{"formula": "PtTa gate electrode on HfO2", "xc": "r2SCAN", "remark": "a learned potential made the glass", "workfunction of the detached gate metal [eV]": 4.263, "rigid work of separation [J m⁻²]": 3.056}